{"formula": "Si2O3(OH)2", "sg": "C2", "xc": "r2SCAN+rVV10 shifted to the HSE06 gap", "refractive index along the c axis at 589 nm": 1.46, "RI at 589 nm (along b)": 1.46, "n(589 nm) for E ⊥ bc": 1.48}
{"formula": "RbTlSe3", "sg": "Cmc21", "xc": "r2SCAN+rVV10 shifted to the HSE06 gap", "refractive index n along [100] at λ = 589 nm": 3.50, "RI at 589 nm (along b)": 2.69, "refractive index along the c axis at 589 nm": 3.21}
{"formula": "VF4", "sg": "Pbam", "xc": "r2SCAN+U+rVV10 shifted to the HSE06 gap", "refractive index n along [100] at λ = 589 nm": 1.75, "RI at 589 nm (along b)": 1.70, "refractive index along the c axis at 589 nm": 1.66}
{"formula": "NpCl4", "sg": "I41/amd", "xc": "r2SCAN+rVV10 shifted to the HSE06 gap", "n⊥c (λ = 589 nm)": 2.18, "refractive index along the c axis at 589 nm": 2.05}
{"formula": "NaTl(SO4)2", "sg": "C2/m", "xc": "r2SCAN shifted to the HSE06 gap", "refractive index at 589 nm in a direction 42° from the a axis": 1.71, "RI at 589 nm (along b)": 1.73, "principal index of refraction at λ = 589 nm with vibration direction 41° from c": 1.77}
{"formula": "Li5PSe4F2", "sg": "Amm2", "xc": "r2SCAN shifted to the HSE06 gap", "refractive index n along [100] at λ = 589 nm": 2.36, "RI at 589 nm (along b)": 2.23, "refractive index along the c axis at 589 nm": 2.21}
{"formula": "LiPbP", "sg": "R-3m", "xc": "r2SCAN shifted to the HSE06 gap + SOC", "n⊥c (λ = 589 nm)": 4.62, "refractive index along the c axis at 589 nm": 3.63}
{"formula": "InNbCl6", "sg": "C2/m", "xc": "r2SCAN+rVV10 shifted to the HSE06 gap", "principal index of refraction at λ = 589 nm with vibration direction 31° from c": 2.41, "RI at 589 nm (along b)": 2.45, "refractive index at 589 nm in a direction 48° from the a axis": 2.64}